Computed values

When Ti3Ni7 in C2/m, no. 12 is calculated with r2SCAN, the heat of formation is -0.41 eV/atom.
We ran r2SCAN+rVV10 on Tl4HgF4 in I4/m, no. 87 and found that its heat of formation is -1.63 eV/atom.
We ran HSE06 on Sr2C3 in Pnnm and found that its heat of formation is -0.06 eV/atom.
When Sc2TiGaC in P4/mmm, no. 123 is calculated with SCAN (remark: doubtful: it includes the strain energy of another functional's geometry), the heat of formation is -0.75 eV/atom.
When A15 niobium-germanium is calculated with r2SCAN, the heat of formation is -0.33 eV/atom.
We ran OFR2 on CaLaPdZn in Amm2, no. 38 (remark: doubtful: it includes the strain energy of another functional's geometry) and found that its heat of formation is -0.52 eV/atom.
When MgIrCuIn in F-43m is calculated with r2SCAN, the heat of formation is -0.22 eV/atom.
We ran r2SCAN+rVV10 on Sr6P2ON in C2/m and found that its heat of formation is -1.38 eV/atom.
When Co2Zr2TaN5 in Cm, no. 8 is calculated with r2SCAN, the heat of formation is -1.08 eV/atom.
When AlGa2NO7 in Cm, no. 8 is calculated with r2SCAN+D3(BJ) (remark: doubtful: it includes the strain energy of another functional's geometry), the heat of formation is -1.65 eV/atom.
When Na4HF3 in Pm-3m is calculated with r2SCAN, the heat of formation is -2.28 eV/atom.
We ran r2SCAN on GaSiBO5 in P1, no. 1 and found that its heat of formation is -2.55 eV/atom.
When ZrTa2AlC2 in P63mc is calculated with PBEsol, the heat of formation is -0.70 eV/atom.
We ran PBEsol on AgSn2Sb in P4/mmm, no. 123 and found that its heat of formation is 0.12 eV/atom.
When SrNi5Sb3 in Cmcm is calculated with r2SCAN, the heat of formation is -0.37 eV/atom.
We ran r2SCAN on La3BiO7 in Cmcm, no. 63 and found that its heat of formation is -2.93 eV/atom.